La2Mg4RhAg (Amm2) | r²SCAN | imaginary part of the interband dielectric function at 0.5 eV: 70 | imaginary part of the interband dielectric function at 0.75 eV: 43 | imaginary part of the interband dielectric function at 1 eV: 31 | imaginary part of the interband dielectric function at 1.25 eV: 28 | imaginary part of the interband dielectric function at 1.5 eV: 23 | imaginary part of the interband dielectric function at 2 eV: 19
Mg$_3$Zn (Cmcm) | r²SCAN | elastic tensor component C$_{11}$: 66.3 GPa | elastic tensor component C$_{12}$: 33.9 GPa | elastic tensor component C$_{13}$: 29.9 GPa | elastic tensor component C$_{22}$: 81.4 GPa | elastic tensor component C$_{23}$: 27.3 GPa | elastic tensor component C$_{33}$: 96.3 GPa
LaMnCrO$_6$ (P$\bar{3}$1c) | r2SCAN+U | V$_{zz}$ at the O nucleus: -3.77 ×10²¹ V/m² | EFG asymmetry parameter η at the O site: 0.35 | absolute value of the nuclear quadrupole coupling constant of oxygen: 2.34 MHz | highest O NQR frequency: 0.685 MHz
PdTe2O5 (C2/c) | r2SCAN+rVV10 | average Bader volume per Pd atom: 17.1 Å^3 | average Bader volume per Te atom: 16.6 Å^3 | average Bader volume per O atom: 13.2 Å^3
β-NaFeO2-type magnesium silicon nitride | HSE06 | lattice thermal conductivity along the most conductive direction at 300 K from the Boltzmann transport equation with HSE06: 61.01 W/m-K | HSE06 isotope effect P = κ$_{pure}$/κ$_{nat}$ − 1 on the lattice thermal conductivity at 300 K: 4.69 %
MgZn$_4$Te$_5$ (P3m1) | r2SCAN+rVV10 | maximum phonon wavenumber: 304 cm-1 | average phonon wavenumber: 135 cm-1 | Debye temperature from the mean phonon frequency: 258 K | largest phonon band gap: 58 cm-1 | zero-point vibrational energy: 25.0 meV/atom | c$_V$(298 K): 0.258 kJ/(kg K)
strontium gallate (SrGa$_2$O$_4$) (P2$_1$/c), substitutional Si on the Ga site, 4e site (0.22, 0.56, 0.37) | HSE06 (remark: further charges may be stable) | (+1/0) donor level above the valence band: 4.88 eV | (+1/0) donor level below the conduction band: 0.05 eV
La$_2$Co$_4$AsP$_3$ (Amm2) | r²SCAN | frequency of the lowest Γ-point optical mode (negative values denote imaginary frequencies): 98.39 cm-1
Ca$_3$In$_2$Si$_3$O$_{12}$ garnet, In vacancy | r2SCAN with HSE06 band edges | (-2/-3) triple acceptor level above the valence band: 2.71 eV | (-2/-3) triple acceptor level below the conduction band: 2.96 eV
MnNi$_4$ (Immm) | GGA-PBEsol | plasma frequency of the majority-spin carriers: 3.3 eV | majority-spin density of states at the Fermi level: 0.71 per eV per atom | majority-spin electron–phonon coupling constant λ: 0.54 | transport EPC parameter in the majority spin channel: 0.50 | plasma frequency of the minority-spin carriers: 2.6 eV | density of states at the Fermi energy in the minority spin channel: 0.89 per eV per atom
NiBaO2 (Cmcm), V_{Ni} center | HSE06 (remark: further charges may be stable) | (-1/-2) double acceptor level above the valence band: 0.52 eV | (-1/-2) double acceptor level below the conduction band: 2.17 eV
Al$_2$Ge$_2$O$_7$ (C2/c), interstitial Ge, defect formation energy minimized over growth conditions | r2SCAN with HSE06 band edges (remark: further charges may be stable) | midgap formation energy: 2.79 eV